Computed values

[r2SCAN+rVV10] LaBiS3 (P21/m), at 600 K: frequency ω at which the normalized cumulative κL reaches 50% = 38 cm-1, frequency ω at which the normalized cumulative κL reaches 90% = 134 cm-1
[DFT-r2SCAN] Ta3O7F (Cmmm): second-order elastic constant C11 = 449 GPa, second-order elastic constant C12 = 197 GPa, second-order elastic constant C13 = 64.3 GPa, second-order elastic constant C22 = 478 GPa, second-order elastic constant C23 = 50.2 GPa, second-order elastic constant C33 = 764 GPa
[DFT-r2SCAN] Na2WO4 (Fd-3m): calculated smallest valence-to-conduction band separation at the same k-point = 5.74 eV
[r2SCAN+U+rVV10] VNiTlBr6 (C2): electric field gradient Vzz at Tl = -6.52 ×10²¹ V/m², (Vxx − Vyy)/Vzz at the Tl site = 0.19, electric field gradient Vzz at Ni = 1.04 ×10²¹ V/m², (Vxx − Vyy)/Vzz at the Ni site = 0.31, magnitude of e²qQ/h at the Ni site = 4.07 MHz, highest NQR transition frequency for Ni = 2.07 MHz
[DFT-r2SCAN] Mg6CuGa (I4/mmm): imaginary part of the dielectric constant due to interband transitions at 0.5 eV = 105, imaginary part of the dielectric constant due to interband transitions at 0.75 eV = 79, imaginary part of the dielectric constant due to interband transitions at 1 eV = 53, imaginary part of the dielectric constant due to interband transitions at 1.25 eV = 36, imaginary part of the dielectric constant due to interband transitions at 1.5 eV = 39, imaginary part of the dielectric constant due to interband transitions at 2 eV = 14
[r2SCAN+U] Ti20FeBa7O36 (Cm): K0 = 151 GPa
[DFT-r2SCAN] Al2SrSb2O7 (R32): electric field gradient Vzz at Sr = -2.74 ×10²¹ V/m², (Vxx − Vyy)/Vzz at the Sr site = 0.00, magnitude of e²qQ/h at the Sr site = 20.2 MHz, highest NQR transition frequency for Sr = 3.37 MHz, electric field gradient Vzz at Al = -0.46 ×10²¹ V/m², (Vxx − Vyy)/Vzz at the Al site = 0.00
[r2SCAN+rVV10] NiPtMo2 (Cmmm): density of states within about 0.2 eV of the Fermi energy = 0.834 states/eV per atom, average Fermi velocity = 3.635 10⁵ m/s